Al$_{7}$U$_{4}$Si$_{5}$ (space group #139) / r²SCAN / energy above hull: 3 meV/atom / cohesive energy: 4.71 eV/atom / states at Fermi level: 0.61 per eV per atom / unenhanced Sommerfeld coefficient: 23.2 mJ/(mol K²) / density: 7.27 g/cm³ / formation energy with spin-orbit coupling: -0.332 eV/atom
PtRhNi$_{2}$Ge$_{2}$ (space group #99) / r²SCAN / energy above hull: 0.0 meV/atom / cohesive energy: 5.11 eV/atom / states at Fermi level: 0.40 per eV per atom / unenhanced Sommerfeld coefficient: 5.64 mJ/(mol K²) / density: 11.72 g/cm³ / formation energy with spin-orbit coupling: -0.394 eV/atom
Rh2RuIrSe8 (space group P2/m, monoclinic) / r²SCAN / energy above hull: 71 meV/atom / cohesive energy: 4.13 eV/atom / states at Fermi level: 0.69 per eV per atom / unenhanced Sommerfeld coefficient: 19.3 mJ/(mol K²) / density: 8.18 g/cm³ / formation energy with spin-orbit coupling: -0.420 eV/atom
Ga$_{2}$Gd$_{3}$ (space group #140) / r²SCAN / energy above hull: 14 meV/atom / cohesive energy: 4.12 eV/atom / states at Fermi level: 0.47 per eV per atom / unenhanced Sommerfeld coefficient: 5.50 mJ/(mol K²) / density: 7.84 g/cm³
Zn$_{3}$CuNi$_{2}$Hf$_{3}$ (space group #189) / r²SCAN / energy above hull: 0.0 meV/atom / cohesive energy: 4.49 eV/atom / states at Fermi level: 0.63 per eV per atom / unenhanced Sommerfeld coefficient: 13.50 mJ/(mol K²) / density: 11.08 g/cm³ / formation energy with spin-orbit coupling: -0.411 eV/atom
Rh$_{5}$NiLa$_{8}$ (space group #82) / r²SCAN / energy above hull: 1 meV/atom / cohesive energy: 5.18 eV/atom / states at Fermi level: 0.62 per eV per atom / unenhanced Sommerfeld coefficient: 20.3 mJ/(mol K²) / density: 7.73 g/cm³
Nb (space group #194) / r²SCAN / energy above hull: 143 meV/atom / cohesive energy: 6.29 eV/atom / states at Fermi level: 0.65 per eV per atom / unenhanced Sommerfeld coefficient: 1.53 mJ/(mol K²) / density: 8.24 g/cm³; vs experiment: Nb (Im-3m): cohesive energy = 7.5 eV per atom (298 K), Sommerfeld coefficient = 7.8 mJ/(mol K²) (normal state, low-temperature specific heat), density = 8.58 g/cm³ (298 K, from structural data)
Ta4AlC3 (space group P63/mmc) / r²SCAN / energy above hull: 76 meV/atom / cohesive energy: 7.87 eV/atom / states at Fermi level: 0.24 per eV per atom / unenhanced Sommerfeld coefficient: 4.48 mJ/(mol K²) / density: 12.85 g/cm³ / formation energy with spin-orbit coupling: -0.585 eV/atom; vs experiment: density = 12.9 g/cm³ (α (413 MAX phase), theoretical density from lattice parameters)
RhNbHf$_{2}$ (space group #123) / r²SCAN / energy above hull: 95 meV/atom / cohesive energy: 6.55 eV/atom / states at Fermi level: 1.01 per eV per atom / unenhanced Sommerfeld coefficient: 9.48 mJ/(mol K²) / density: 12.58 g/cm³ / formation energy with spin-orbit coupling: -0.402 eV/atom
IrRb$_{2}$Br$_{2}$Cl$_{4}$ (space group #139) / r²SCAN+rVV10 / energy above hull: 3 meV/atom / cohesive energy: 3.32 eV/atom / states at Fermi level: 0.57 per eV per atom / unenhanced Sommerfeld coefficient: 12.15 mJ/(mol K²) / density: 4.48 g/cm³ / formation energy with spin-orbit coupling: -1.402 eV/atom
CuPd$_{3}$Y$_{2}$Si$_{4}$ (space group #115) / r²SCAN / energy above hull: 61 meV/atom / cohesive energy: 5.14 eV/atom / states at Fermi level: 0.32 per eV per atom / unenhanced Sommerfeld coefficient: 7.5 mJ/(mol K²) / density: 6.65 g/cm³
IrCoSb$_{2}$ (space group #164) / r²SCAN / energy above hull: 179 meV/atom / cohesive energy: 4.38 eV/atom / states at Fermi level: 0.48 per eV per atom / unenhanced Sommerfeld coefficient: 4.56 mJ/(mol K²) / density: 11.31 g/cm³ / formation energy with spin-orbit coupling: -0.134 eV/atom
AuNiSb$_{2}$ (space group #164) / r²SCAN / energy above hull: 12 meV/atom / cohesive energy: 3.43 eV/atom / states at Fermi level: 0.40 per eV per atom / unenhanced Sommerfeld coefficient: 3.80 mJ/(mol K²) / density: 10.18 g/cm³ / formation energy with spin-orbit coupling: -0.135 eV/atom
In$_{4}$ScY$_{2}$La (space group #166) / r²SCAN / energy above hull: 67 meV/atom / cohesive energy: 3.78 eV/atom / states at Fermi level: 0.59 per eV per atom / unenhanced Sommerfeld coefficient: 11.04 mJ/(mol K²) / density: 6.38 g/cm³
La4Ga3Si (space group Pmm2) / r²SCAN / energy above hull: 3 meV/atom / cohesive energy: 4.35 eV/atom / states at Fermi level: 0.62 per eV per atom / unenhanced Sommerfeld coefficient: 11.68 mJ/(mol K²) / density: 5.97 g/cm³
NbW5Mo4 (space group P4/mmm) / r²SCAN / energy above hull: 25 meV/atom / cohesive energy: 6.90 eV/atom / states at Fermi level: 0.46 per eV per atom / unenhanced Sommerfeld coefficient: 11.0 mJ/(mol K²) / density: 14.51 g/cm³ / formation energy with spin-orbit coupling: -0.013 eV/atom
Ga$_{2}$Pt$_{4}$MgY (space group #166) / r²SCAN / energy above hull: 91 meV/atom / cohesive energy: 5.19 eV/atom / states at Fermi level: 0.42 per eV per atom / unenhanced Sommerfeld coefficient: 8.00 mJ/(mol K²) / density: 12.61 g/cm³ / formation energy with spin-orbit coupling: -0.871 eV/atom
Cu$_{3}$O$_{6}$Se (space group #36) / r²SCAN / energy above hull: 107 meV/atom / cohesive energy: 3.74 eV/atom / states at Fermi level: 0.28 per eV per atom / unenhanced Sommerfeld coefficient: 6.7 mJ/(mol K²) / density: 5.18 g/cm³
Ni$_{2}$La (space group #141) / r²SCAN / energy above hull: 22 meV/atom / cohesive energy: 4.67 eV/atom / states at Fermi level: 0.82 per eV per atom / unenhanced Sommerfeld coefficient: 5.82 mJ/(mol K²) / density: 7.46 g/cm³; vs experiment: Ni2La (phase not stated): Sommerfeld coefficient = 12.519 mJ/(mol K²) (low-temperature heat capacity)
Au$_{2}$CaGe$_{2}$ (space group #139) / r²SCAN / energy above hull: 40 meV/atom / cohesive energy: 3.79 eV/atom / states at Fermi level: 0.28 per eV per atom / unenhanced Sommerfeld coefficient: 3.25 mJ/(mol K²) / density: 9.41 g/cm³ / formation energy with spin-orbit coupling: -0.466 eV/atom; vs experiment: density = 9.58 g/cm³ (ThCr2Si2 type, X-ray density, X-ray diffraction)
D022 Al$_{3}$Zr / r²SCAN / energy above hull: 32 meV/atom / cohesive energy: 4.61 eV/atom / states at Fermi level: 0.31 per eV per atom / unenhanced Sommerfeld coefficient: 2.96 mJ/(mol K²) / density: 4.09 g/cm³; vs experiment: Al3Zr (tetragonal, I4/mmm): density = 4.1 g/cm³; Al3Zr (tetragonal, I4/mmm): Sommerfeld coefficient = 2.7 mJ/(mol K²)
PdLaLiGe$_{2}$ (space group #119) / r²SCAN / energy above hull: 0.0 meV/atom / cohesive energy: 4.30 eV/atom / states at Fermi level: 0.40 per eV per atom / unenhanced Sommerfeld coefficient: 4.75 mJ/(mol K²) / density: 6.82 g/cm³
SnZrSc$_{2}$ (space group #123) / r²SCAN / energy above hull: 86 meV/atom / cohesive energy: 4.67 eV/atom / states at Fermi level: 0.85 per eV per atom / unenhanced Sommerfeld coefficient: 8.00 mJ/(mol K²) / density: 5.47 g/cm³ / formation energy with spin-orbit coupling: -0.423 eV/atom
CuNb$_{2}$P (space group #11) / r²SCAN / energy above hull: 71 meV/atom / cohesive energy: 5.66 eV/atom / states at Fermi level: 0.31 per eV per atom / unenhanced Sommerfeld coefficient: 2.96 mJ/(mol K²) / density: 7.90 g/cm³